Computed values

We ran hybrid DFT (HSE06) on ScSbTe₃ (R3m, rhombohedral) and found that its computed band gap is 1.12 eV.
We ran r²SCAN+rVV10 shifted to the HSE06 gap on K₂SiAs₂ (Ibam, orthorhombic) and found that its long-wavelength refractive index is 2.46, its ε_inf is 6.05, its index of refraction n for 589 nm light is 2.79, its birefringence Δn at long wavelengths is 0.397, its 589 nm birefringence is 0.659 and its E_onset (direct absorption, α = 1/μm) is 2.15 eV.
We ran r²SCAN with HSE06 band edges on lanthanum on the calcium site in AlCa₃N₃ (P2₁/c, monoclinic) (site 4e at 0.08 0.14 0.15, in the growth that favours it most) (remark: further charges may be stable) and found that its energy of defect formation with the Fermi level at the gap centre is 0.27 eV.
When C₂H₁₀Cl₂N₂Pt (P4/mnc, tetragonal) is calculated with r²SCAN+rVV10, the main component Vzz of the EFG tensor at Cl is 18.9 ×10²¹ V/m², the ηQ(Cl) is 0.26, the magnitude of the Cl quadrupole coupling constant is 37.4 MHz and the highest Cl NQR frequency is 18.9 MHz.
When Os₂BaP₂ (I4/mmm, tetragonal) is calculated with DFT (r2SCAN), the unscreened Drude plasma frequency ħω_p is 3.32 eV, the minimum unscreened plasma energy over polarizations is 2.10 eV, the lowest plasmon frequency is 13.70 eV, the solar absorptivity of the opaque material is 56 %, the fraction of daylight transmitted by a 10-nm-thick film is 40 % and the hyperbolic window width is 0.18 eV.
We ran r²SCAN+rVV10 on CeAgK₂Cl₈ (P-1, triclinic) and found that its average volume of potassium atoms by Bader partitioning is 21.1 Å^3, its average volume of silver atoms by Bader partitioning is 17.7 Å^3, its average volume of cerium atoms by Bader partitioning is 17.5 Å^3 and its average volume of chlorine atoms by Bader partitioning is 33.2 Å^3.
We ran PET-OMat-S (machine-learned potential) on CsNa2P (Pmmn) (remark: without LO-TO splitting) and found that its ω_max(Γ) is 215 cm-1.
When NbP₄O₁₂ (Pbcn, orthorhombic) is calculated with DFT (r2SCAN) (remark: the magnetic order is undecided), the magnetic moment is 0.06 Bohr magnetons per atom.
We ran DFT (r2SCAN) on fluorite-type ScH2 (Fm-3m) and found that its volumetric mass density is 2.89 g cm⁻³, its ΔE vs. competing phases is -33 meV atom⁻¹, its atomisation energy per atom is 3.64 eV atom⁻¹ and its density of states at the Fermi level is 0.22 per eV per atom. When it is measured, the density is 2.851 g/cm³ (CaF2 type, 298 K).
We ran r²SCAN+U on MnAgF₄ (P2₁/c, monoclinic) and found that its gravimetric heat capacity at constant volume (298 K) is 0.541 J g⁻¹ K⁻¹.
When Zn₂CdBeS₄ (R3m, rhombohedral) is calculated with r²SCAN+D3(BJ)-ATM+SOC, the ΔEf is -0.97 eV atom⁻¹.
When Ba₂GeO₂Te₂ (P2₁/m, monoclinic) is calculated with r²SCAN+rVV10, the magnitude of the O quadrupole coupling constant is 4.56 MHz and the highest O NQR frequency is 1.37 MHz.
We ran optB86b-vdW on phosphorus on the oxygen site (5-fold site) in orthorhombic ScLaO₃ (Pnma, orthorhombic) (8.33% P) and found that its total spin moment ms of the cell is 0.999 Bohr magnetons and its largest single-site spin moment (m_max) is 0.301 Bohr magnetons.
When hexagonal BN(0001) on a rhombohedral KLaO₂(0001) substrate is calculated with r²SCAN+rVV10, the work of separation (WoS) is 0.196 J/m^2, the shortest nearest-neighbor distance across the interface is 3.21 Å and the dipole-induced potential shift at the interface is 0.216 eV.
We ran DFT (r2SCAN) on SnIn₂Ba₅ (I4/mcm, tetragonal) and found that its mean net atomic charge of Ba from Bader analysis is 1.06 e, its mean net atomic charge of In from Bader analysis is -1.49 e and its mean net atomic charge of Sn from Bader analysis is -2.31 e.
When AlInNi₂Co₂Mn₂ (P-4m2, tetragonal) is calculated with DFT (r2SCAN), the magnetic polarization J is 1.17 T and the spin polarization P at the Fermi energy is 58 %.
We ran r²SCAN+rVV10 on hexagonal Ru(10-11) on a cubic YZn(100) substrate and found that its work of separation (WoS) is 4.01 J/m^2, its shortest nearest-neighbor distance across the interface is 2.44 Å and its work function of Ru minus that of YZn is 0.737 eV.
We ran DFT (r2SCAN) on Ga₃CoSc₃ (C2/m, monoclinic) and found that its volume per atom is 18.3 Å3/atom.
We ran DFT (r2SCAN) on Ag2Au (I4/mmm) and found that its mean net atomic charge of Ag from Bader analysis is 0.11 e and its mean net atomic charge of Au from Bader analysis is -0.23 e.
When AgYBaTe₂Se (C2/m, monoclinic) is calculated with r²SCAN+rVV10, the E_hull is 30 meV atom⁻¹, the atomisation energy per atom is 4.49 eV atom⁻¹, the volumetric mass density is 6.06 g cm⁻³ and the DFT+SOC formation energy is -1.580 eV atom⁻¹.
We ran DFT (PBEsol) on Sn₂In₃AlMn₆Zr (P-6m2, hexagonal) (no spin) and found that its density of states within about 0.4 eV of the Fermi energy is 1.520 states/eV per atom and its energy difference ΔE with respect to the ferromagnetically initialised state is 231.9 meV per Mn atom.
When Ga₂AgSc₆ (P4₂/mnm, tetragonal) is calculated with DFT (r2SCAN), the per-atom electron population of the occupied Sc(3d) states is 1.8, the band center ε_3d − EF of occupied Sc states is -1.21 eV, the per-atom electron population of the occupied Ag(4d) states is 9.7, the band center ε_4d − EF of occupied Ag states is -5.69 eV, the per-atom electron population of the occupied Ga(4s) states is 1.3 and the band center ε_4s − EF of occupied Ga states is -6.41 eV.
We ran r²SCAN+rVV10 on FeSb₂Se₄ (C2/m, monoclinic) and found that its vibrational Helmholtz energy A_vib at 50 K is 21 meV atom⁻¹, its vibrational Helmholtz energy A_vib at 100 K is 15 meV atom⁻¹, its vibrational Helmholtz energy A_vib at 200 K is -11 meV atom⁻¹, its vibrational Helmholtz energy A_vib at 298 K is -49 meV atom⁻¹, its vibrational Helmholtz energy A_vib at 600 K is -209 meV atom⁻¹ and its vibrational Helmholtz energy A_vib at 1000 K is -481 meV atom⁻¹.
When Ni₃Cu₂S₄ (P-3m1, trigonal) is calculated with r²SCAN+rVV10, the largest atomic magnetic moment is 1.30 Bohr magnetons and the magnetic polarization J is 0.00 T.